{"formula": "Tl2HgUI6", "sg": "P1", "xc": "r²SCAN+U", "mean atomic volume [Å³/atom]": 50.0}
{"formula": "amorphous In2O3", "case": "iron dopant on an indium site (FeIn)", "xc": "HSE06", "remark": "this method failed its lab check; a learned potential made the glass", "σ of ε(+1/0) − E_VBM over sites [eV]": 0.23}
{"formula": "Al2Ir3Fe", "sg": "P4/mmm, no. 123", "xc": "r²SCAN", "iron electric field gradient (Vzz) [×10²¹ V/m²]": -0.75, "EFG asymmetry parameter η at the Fe site": 0.00, "aluminum electric field gradient (Vzz) [×10²¹ V/m²]": -0.20, "EFG asymmetry parameter η at the Al site": 0.00, "Al quadrupolar coupling magnitude [MHz]": 0.700, "frequency of the uppermost Al NQR line [MHz]": 0.210}
{"formula": "HfCa2S4", "sg": "Cmmm, no. 65", "case": "holes", "xc": "r²SCAN with spin–orbit coupling", "peak τ-scaled power factor σS²/τ at 300 K under the constraint abs(S) ≥ 100 μV K⁻¹ [×10¹⁰ W/(m K² s)]": 13}
{"formula": "AuAgZr", "sg": "I4mm, no. 107", "xc": "BEEF-vdW", "heat of formation [eV atom⁻¹]": -0.28}
{"formula": "In2MnSc6", "sg": "P-62m, no. 189", "xc": "r²SCAN", "ε′(633 nm)": 0.94, "imaginary dielectric function ε2(633 nm)": 13}
{"formula": "Ni9La2Sb", "sg": "Cmmm, no. 65", "xc": "r²SCAN", "remark": "the magnetic order is undecided", "magnetization M [μB/atom]": 0.09}
{"formula": "C6H4Ag2N8", "sg": "Pna21, no. 33", "case": "nitrogen-site vacancy (VN), site 4a at 0.15 0.28 0.47", "xc": "r²SCAN+rVV10 with HSE06 band edges", "remark": "further charges may be stable; Its formation energy is below zero at every Fermi level, so either the crystal takes up this defect in bulk, or a competing phase that would limit it isn't listed", "ZPL energy for hole capture by the 0 charge state [eV]": 1.91, "Franck-Condon shift dFC for capture of a hole by a center of charge 0 [eV]": 0.65, "average phonon energy for hole capture in charge state 0 [meV]": 122, "classical barrier for nonradiative hole capture in charge state 0 [eV]": 0.61, "peak emission energy Eem for hole capture at charge 0 (if radiative) [eV]": 1.26, "free-to-bound emission linewidth at 300 K (hole capture in charge state 0) [eV]": 0.67}
{"formula": "KH3As4O12", "sg": "P1, no. 1", "xc": "r²SCAN", "average Bader charge of K [e]": 0.91, "average Bader charge of H [e]": 0.64, "average Bader charge of As [e]": 2.87, "average Bader charge of O [e]": -1.19}
{"formula": "SrSiTeO6", "sg": "P312, no. 149", "case": "CB electrons", "xc": "r²SCAN with spin–orbit coupling", "Seebeck coefficient at 600 K and a carrier concentration of 1e+18 cm⁻³ [μV/K]": -514, "Seebeck coefficient at 600 K and a carrier concentration of 1e+19 cm⁻³ [μV/K]": -318, "Seebeck coefficient at 600 K and a carrier concentration of 1e+20 cm⁻³ [μV/K]": -141, "Seebeck coefficient at 600 K and a carrier concentration of 1e+21 cm⁻³ [μV/K]": -40}
{"formula": "scheelite-type HfSiO4", "xc": "r²SCAN", "max. AOFM for longitudinal acoustic waves [10⁻¹⁵ s³/kg]": 0.57, "largest Brillouin scattering figure of merit n⁷p²/ρv [10⁻⁹ m² s/kg]": 12.4, "mean refractive index change per unit pressure [10⁻³ per GPa]": -0.39, "max. stress optical coefficient (SOC) [per TPa]": 3.69}
{"formula": "IrGe", "sg": "Pnma, no. 62", "xc": "PBEsol with spin–orbit coupling", "a-axis plasma energy [eV]": 3.3, "ωp (E ∥ b) [eV]": 5.8, "plasma energy along the c axis [eV]": 4.1}
{"formula": "ordoñezite (ZnSb2O6)", "xc": "r²SCAN", "F_vib(50 K) [meV per atom]": 72, "F_vib(100 K) [meV per atom]": 71, "F_vib(200 K) [meV per atom]": 64, "F_vib(298 K) [meV per atom]": 49, "F_vib(600 K) [meV per atom]": -30, "F_vib(1000 K) [meV per atom]": -189}
{"formula": "Ga2SbAs", "sg": "I-42d", "xc": "r²SCAN+rVV10", "calculated minimum direct band gap [eV]": 0.69, "calculated Eg^SOC [eV]": 0.54, "expt.": "GaAs0.5Sb0.5 (alloy, F-43m): band gap 0.81 eV"}
{"formula": "ReYSr2O6", "sg": "P21/c, no. 14", "xc": "r²SCAN", "ΔE_hull [meV per atom]": 19, "cohesive energy (E_coh) [eV atom⁻¹]": 6.13, "calculated density [g/cc]": 6.55, "formation energy per atom including spin-orbit coupling [eV atom⁻¹]": -2.900}
{"formula": "ordered Mg0.75Hg0.25Se", "sg": "Pmm2, no. 25", "case": "on the lattice of Cd3HgSe4", "xc": "GGA-PBEsol", "calculated bandgap [eV]": 1.08}
{"formula": "In2AuMg4", "sg": "I4/mmm, no. 139", "xc": "r²SCAN", "density of electronic states at εF [per eV per atom]": 0.32}
{"formula": "V2MnAgO7", "sg": "C2, no. 5", "xc": "r²SCAN+U and HSE06", "ε(0)": 15.9}
{"formula": "Y2TaNbGe2", "sg": "P-4m2", "xc": "r²SCAN", "minimum niobium–germanium bond distance d_min [Å]": 2.77, "minimum tantalum–germanium bond distance d_min [Å]": 2.77, "minimum yttrium–germanium bond distance d_min [Å]": 2.97}
{"formula": "AuAgK2Rb2P2", "sg": "Pm, no. 6", "case": "-1.5% biaxial strain in the (010) plane", "xc": "GGA-PBEsol", "E(ε) − E(0) [meV per atom]": 2.067, "half-trace of the in-plane stress tensor (compression negative) [GPa]": -0.761}
{"formula": "UI2F", "sg": "R3m, no. 160", "xc": "r²SCAN+rVV10", "conduction-band effective mass [m_e]": 0.96}
{"formula": "Ba2NO6H3", "sg": "P-62m, no. 189", "xc": "r²SCAN", "O 2p PDOS per atom integrated over occupied states": 4.9, "band center ε_2p − E_VBM of occupied O states [eV]": -2.34}
{"formula": "AlSr3Na3As4", "sg": "P63mc, no. 186", "xc": "r²SCAN+rVV10", "sodium electric field gradient (Vzz) [×10²¹ V/m²]": 1.09, "EFG asymmetry parameter η at the Na site": 0.80, "Na quadrupolar coupling magnitude [MHz]": 2.74, "frequency of the uppermost Na NQR line [MHz]": 1.51, "strontium electric field gradient (Vzz) [×10²¹ V/m²]": -3.16, "EFG asymmetry parameter η at the Sr site": 0.76}
{"formula": "Sr4PtN", "sg": "C2/c", "xc": "r²SCAN", "remark": "metallic, and in good metals electrons carry most of the heat", "K/μ": 2.01, "longitudinal speed of sound [km/s]": 3.34, "transverse speed of sound [km/s]": 1.83, "mean sound speed [km/s]": 2.04, "θ_Debye [K]": 195, "glass limit of κ_lat [W/(m·K)]": 0.40}